DFT results

Crystal & Space group & Functional & Remark & Result \\
\hline
Ta$_{3}$Ga$_{2}$ & P4/mbm & r2SCAN with spin–orbit coupling & The undoped crystal's own electrons and holes change the coefficient by 10 μV/K or more up to 10²¹ per cm³ at 300 K, up to 10²¹ at 600 K and up to 10²¹ at 900 K, and the second set's often at heavier doping and lower temperature too. Those values hang on the overlap, and on giving electrons and holes the same relaxation time. HSE06 gives these bands no gap & undoped conductivity over relaxation time (300 K) 280 ×10¹⁸ per Ω m s; undoped conductivity over relaxation time (600 K) 270 ×10¹⁸ per Ω m s; undoped conductivity over relaxation time (900 K) 270 ×10¹⁸ per Ω m s \\
ZrSnTe & P4/nmm & HSE06 with spin–orbit coupling & - & undoped conductivity over relaxation time (300 K) 76 ×10¹⁸ per Ω m s; undoped conductivity over relaxation time (600 K) 110 ×10¹⁸ per Ω m s; undoped conductivity over relaxation time (900 K) 140 ×10¹⁸ per Ω m s \\
Ag$_{6}$SiO$_{4}$(SO$_{4}$) & I4$_{1}$/amd & r2SCAN with spin–orbit coupling & The undoped crystal's own electrons and holes change the coefficient by 10 μV/K or more up to 10¹⁹ per cm³ at 300 K, up to 10²⁰ at 600 K and up to 10²⁰ at 900 K, and the second set's often at heavier doping and lower temperature too. Those values, of which some even have their sign reversed, hang on the gap, and on giving electrons and holes the same relaxation time. r2SCAN usually makes a gap too narrow. HSE06 gives these bands a gap of 0.90 eV & undoped conductivity over relaxation time (a, 300 K) 0.22 ×10¹⁸ per Ω m s; undoped conductivity over relaxation time (a, 600 K) 1.3 ×10¹⁸ per Ω m s; undoped conductivity over relaxation time (a, 900 K) 3.0 ×10¹⁸ per Ω m s; undoped conductivity over relaxation time (c, 300 K) 0.27 ×10¹⁸ per Ω m s; undoped conductivity over relaxation time (c, 600 K) 1.7 ×10¹⁸ per Ω m s; undoped conductivity over relaxation time (c, 900 K) 4.0 ×10¹⁸ per Ω m s \\
vysotskite (PdS) & P42/m & r2SCAN with spin–orbit coupling & The undoped crystal's own electrons and holes change the coefficient by 10 μV/K or more up to 10¹⁹ per cm³ at 300 K, up to 10²⁰ at 600 K and up to 10²¹ at 900 K, and the second set's often at heavier doping and lower temperature too. Those values, of which some even have their sign reversed, hang on the gap, and on giving electrons and holes the same relaxation time. r2SCAN usually makes a gap too narrow. HSE06 gives these bands a gap of 0.87 eV & undoped conductivity over relaxation time (a, 300 K) 0.10 ×10¹⁸ per Ω m s; undoped conductivity over relaxation time (a, 600 K) 1.5 ×10¹⁸ per Ω m s; undoped conductivity over relaxation time (a, 900 K) 4.4 ×10¹⁸ per Ω m s; undoped conductivity over relaxation time (c, 300 K) 0.13 ×10¹⁸ per Ω m s; undoped conductivity over relaxation time (c, 600 K) 1.6 ×10¹⁸ per Ω m s; undoped conductivity over relaxation time (c, 900 K) 4.2 ×10¹⁸ per Ω m s \\
AgIn$_{3}$Se$_{5}$ & P1 & HSE06 with spin–orbit coupling & - & undoped conductivity over relaxation time (900 K) 0.0017 ×10¹⁸ per Ω m s \\
TmAuGe & P63mc & r2SCAN with spin–orbit coupling & The undoped crystal's own electrons and holes change the coefficient by 10 μV/K or more up to 10²⁰ per cm³ at 300 K, up to 10²⁰ at 600 K and up to 10²⁰ at 900 K, and the second set's often at heavier doping and lower temperature too. Those values, of which some even have their sign reversed, hang on the overlap, and on giving electrons and holes the same relaxation time. r2SCAN can close a real gap & undoped conductivity over relaxation time (a, 300 K) 34 ×10¹⁸ per Ω m s; undoped conductivity over relaxation time (a, 600 K) 39 ×10¹⁸ per Ω m s; undoped conductivity over relaxation time (a, 900 K) 45 ×10¹⁸ per Ω m s; undoped conductivity over relaxation time (c, 300 K) 13 ×10¹⁸ per Ω m s; undoped conductivity over relaxation time (c, 600 K) 16 ×10¹⁸ per Ω m s; undoped conductivity over relaxation time (c, 900 K) 21 ×10¹⁸ per Ω m s \\
Ag$_{2}$CdGeS$_{4}$ & I-42m & HSE06 with spin–orbit coupling & - & undoped conductivity over relaxation time (900 K) 0.00029 ×10¹⁸ per Ω m s \\
YNbRh2Sb2 & Pmn21 & HSE06 with spin–orbit coupling & - & undoped conductivity over relaxation time (a, 600 K) 0.00022 ×10¹⁸ per Ω m s; undoped conductivity over relaxation time (a, 900 K) 0.013 ×10¹⁸ per Ω m s; undoped conductivity over relaxation time (b, 600 K) 4.1e-05 ×10¹⁸ per Ω m s; undoped conductivity over relaxation time (b, 900 K) 0.0028 ×10¹⁸ per Ω m s; undoped conductivity over relaxation time (c, 600 K) 0.00019 ×10¹⁸ per Ω m s; undoped conductivity over relaxation time (c, 900 K) 0.012 ×10¹⁸ per Ω m s \\
Sb$_{2}$Se$_{2}$S & R3m & HSE06 with spin–orbit coupling & - & undoped conductivity over relaxation time (a, 300 K) 3e-05 ×10¹⁸ per Ω m s; undoped conductivity over relaxation time (a, 600 K) 0.022 ×10¹⁸ per Ω m s; undoped conductivity over relaxation time (a, 900 K) 0.29 ×10¹⁸ per Ω m s; undoped conductivity over relaxation time (c, 300 K) 1.4e-05 ×10¹⁸ per Ω m s; undoped conductivity over relaxation time (c, 600 K) 0.0083 ×10¹⁸ per Ω m s; undoped conductivity over relaxation time (c, 900 K) 0.10 ×10¹⁸ per Ω m s \\
ordered W$_{0.75}$Mo$_{0.25}$Se$_{2}$ & P-6m2 & HSE06 with spin–orbit coupling & - & undoped conductivity over relaxation time (600 K) 2.4e-05 ×10¹⁸ per Ω m s; undoped conductivity over relaxation time (900 K) 0.0032 ×10¹⁸ per Ω m s \\
Ba$_{3}$Si$_{2}$As$_{4}$ & C2/c & HSE06 with spin–orbit coupling & - & undoped conductivity over relaxation time (900 K) 0.0034 ×10¹⁸ per Ω m s \\
PtSnSe$_{4}$ & C2/m & r2SCAN with spin–orbit coupling & The undoped crystal's own electrons and holes change the coefficient by 10 μV/K or more up to 10¹⁹ per cm³ at 900 K, and the second set's often at heavier doping and lower temperature too. Those values hang on the gap, and on giving electrons and holes the same relaxation time. r2SCAN usually makes a gap too narrow. HSE06 gives these bands a gap of 0.99 eV & undoped conductivity over relaxation time (600 K) 0.0072 ×10¹⁸ per Ω m s; undoped conductivity over relaxation time (900 K) 0.14 ×10¹⁸ per Ω m s \\
Ca2MgSb2 & Cmc21 & r2SCAN with spin–orbit coupling & The undoped crystal's own electrons and holes change the coefficient by 10 μV/K or more up to 10¹⁸ per cm³ at 900 K, and the second set's often at heavier doping and lower temperature too. Those values hang on the gap, and on giving electrons and holes the same relaxation time. r2SCAN usually makes a gap too narrow. HSE06 gives these bands a gap of 0.85 eV & undoped conductivity over relaxation time (a, 600 K) 0.0057 ×10¹⁸ per Ω m s; undoped conductivity over relaxation time (a, 900 K) 0.10 ×10¹⁸ per Ω m s; undoped conductivity over relaxation time (b, 600 K) 0.0020 ×10¹⁸ per Ω m s; undoped conductivity over relaxation time (b, 900 K) 0.036 ×10¹⁸ per Ω m s; undoped conductivity over relaxation time (c, 600 K) 0.0036 ×10¹⁸ per Ω m s; undoped conductivity over relaxation time (c, 900 K) 0.056 ×10¹⁸ per Ω m s \\
CaAg$_{2}$O$_{4}$ & I4$_{1}$/a & r2SCAN with spin–orbit coupling & The undoped crystal's own electrons and holes change the coefficient by 10 μV/K or more up to 10¹⁸ per cm³ at 900 K, and the second set's often at heavier doping and lower temperature too. Those values hang on the gap, and on giving electrons and holes the same relaxation time. r2SCAN usually makes a gap too narrow. HSE06 gives these bands a gap of 2.48 eV & undoped conductivity over relaxation time (a, 900 K) 0.0055 ×10¹⁸ per Ω m s; undoped conductivity over relaxation time (c, 900 K) 0.0030 ×10¹⁸ per Ω m s \\
PbSnS$_{3}$ & Pnma & r2SCAN with spin–orbit coupling & The undoped crystal's own electrons and holes change the coefficient by 10 μV/K or more up to 10¹⁸ per cm³ at 900 K, and the second set's often at heavier doping and lower temperature too. Those values hang on the gap, and on giving electrons and holes the same relaxation time. r2SCAN usually makes a gap too narrow. HSE06 gives these bands a gap of 1.56 eV & undoped conductivity over relaxation time (600 K) 0.00012 ×10¹⁸ per Ω m s; undoped conductivity over relaxation time (900 K) 0.0091 ×10¹⁸ per Ω m s \\
Y2GeTaN5 & Cmc21 & r2SCAN with spin–orbit coupling & The undoped crystal's own electrons and holes change the coefficient by 10 μV/K or more up to 10¹⁸ per cm³ at 600 K and up to 10¹⁹ at 900 K, and the second set's often at heavier doping and lower temperature too. Those values, of which some even have their sign reversed, hang on the gap, and on giving electrons and holes the same relaxation time. r2SCAN usually makes a gap too narrow. HSE06 gives these bands a gap of 1.14 eV & undoped conductivity over relaxation time (300 K) 8.3e-06 ×10¹⁸ per Ω m s; undoped conductivity over relaxation time (600 K) 0.010 ×10¹⁸ per Ω m s; undoped conductivity over relaxation time (900 K) 0.14 ×10¹⁸ per Ω m s \\
As$_{2}$Se$_{2}$S & R3m & HSE06 with spin–orbit coupling & - & undoped conductivity over relaxation time (a, 600 K) 0.0011 ×10¹⁸ per Ω m s; undoped conductivity over relaxation time (a, 900 K) 0.050 ×10¹⁸ per Ω m s; undoped conductivity over relaxation time (c, 600 K) 0.00039 ×10¹⁸ per Ω m s; undoped conductivity over relaxation time (c, 900 K) 0.018 ×10¹⁸ per Ω m s \\
BaSr$_{3}$Bi$_{4}$O$_{12}$ & P1 & HSE06 with spin–orbit coupling & - & undoped conductivity over relaxation time (600 K) 0.00064 ×10¹⁸ per Ω m s; undoped conductivity over relaxation time (900 K) 0.027 ×10¹⁸ per Ω m s \\
HfCuGe & I4/mmm & r2SCAN with spin–orbit coupling & The undoped crystal's own electrons and holes change the coefficient by 10 μV/K or more up to 10²¹ per cm³ at 300 K, up to 10²¹ at 600 K and up to 10²¹ at 900 K, and the second set's often at heavier doping and lower temperature too. Those values hang on the overlap, and on giving electrons and holes the same relaxation time. HSE06 gives these bands no gap & undoped conductivity over relaxation time (a, 300 K) 420 ×10¹⁸ per Ω m s; undoped conductivity over relaxation time (a, 600 K) 420 ×10¹⁸ per Ω m s; undoped conductivity over relaxation time (a, 900 K) 420 ×10¹⁸ per Ω m s; undoped conductivity over relaxation time (c, 300 K) 300 ×10¹⁸ per Ω m s; undoped conductivity over relaxation time (c, 600 K) 300 ×10¹⁸ per Ω m s; undoped conductivity over relaxation time (c, 900 K) 300 ×10¹⁸ per Ω m s \\
Cu2GeSe3 & Cc & r2SCAN with spin–orbit coupling & The undoped crystal's own electrons and holes change the coefficient by 10 μV/K or more up to 10¹⁹ per cm³ at 300 K, up to 10²⁰ at 600 K and up to 10²⁰ at 900 K, and the second set's often at heavier doping and lower temperature too. Those values, of which some even have their sign reversed, hang on the gap, and on giving electrons and holes the same relaxation time. r2SCAN usually makes a gap too narrow. HSE06 gives these bands a gap of 0.42 eV & undoped conductivity over relaxation time (300 K) 0.53 ×10¹⁸ per Ω m s; undoped conductivity over relaxation time (600 K) 2.5 ×10¹⁸ per Ω m s; undoped conductivity over relaxation time (900 K) 6.0 ×10¹⁸ per Ω m s \\
AgNbS3 & Cmcm & r2SCAN with spin–orbit coupling & The undoped crystal's own electrons and holes change the coefficient by 10 μV/K or more up to 10¹⁹ per cm³ at 300 K, up to 10²⁰ at 600 K and up to 10²⁰ at 900 K, and the second set's often at heavier doping and lower temperature too. Those values hang on the overlap, and on giving electrons and holes the same relaxation time. r2SCAN can close a real gap. HSE06 gives these bands a gap of 0.29 eV & undoped conductivity over relaxation time (a, 300 K) 1.7 ×10¹⁸ per Ω m s; undoped conductivity over relaxation time (a, 600 K) 2.8 ×10¹⁸ per Ω m s; undoped conductivity over relaxation time (a, 900 K) 4.4 ×10¹⁸ per Ω m s; undoped conductivity over relaxation time (b, 300 K) 1.8 ×10¹⁸ per Ω m s; undoped conductivity over relaxation time (b, 600 K) 3.2 ×10¹⁸ per Ω m s; undoped conductivity over relaxation time (b, 900 K) 5.0 ×10¹⁸ per Ω m s \\
CuInP$_{2}$Se$_{6}$ & P-31c & r2SCAN with spin–orbit coupling & The undoped crystal's own electrons and holes change the coefficient by 10 μV/K or more up to 10¹⁹ per cm³ at 600 K and up to 10²⁰ at 900 K, and the second set's often at heavier doping and lower temperature too. Those values, of which some even have their sign reversed, hang on the gap, and on giving electrons and holes the same relaxation time. r2SCAN usually makes a gap too narrow & undoped conductivity over relaxation time (300 K) 0.00012 ×10¹⁸ per Ω m s; undoped conductivity over relaxation time (600 K) 0.067 ×10¹⁸ per Ω m s; undoped conductivity over relaxation time (900 K) 0.63 ×10¹⁸ per Ω m s \\
Sr$_{3}$TeSe$_{2}$ & P-3m1 & r2SCAN with spin–orbit coupling & - & undoped conductivity over relaxation time (a, 900 K) 4.6e-05 ×10¹⁸ per Ω m s; undoped conductivity over relaxation time (c, 900 K) 3.2e-05 ×10¹⁸ per Ω m s \\
AgCuAl2Se4 & I-42m & r2SCAN with spin–orbit coupling & The undoped crystal's own electrons and holes change the coefficient by 10 μV/K or more up to 10¹⁸ per cm³ at 900 K, and the second set's often at heavier doping and lower temperature too. Those values hang on the gap, and on giving electrons and holes the same relaxation time. r2SCAN usually makes a gap too narrow. HSE06 gives these bands a gap of 1.68 eV & undoped conductivity over relaxation time (a, 600 K) 0.00018 ×10¹⁸ per Ω m s; undoped conductivity over relaxation time (a, 900 K) 0.012 ×10¹⁸ per Ω m s; undoped conductivity over relaxation time (c, 600 K) 0.00014 ×10¹⁸ per Ω m s; undoped conductivity over relaxation time (c, 900 K) 0.0086 ×10¹⁸ per Ω m s \\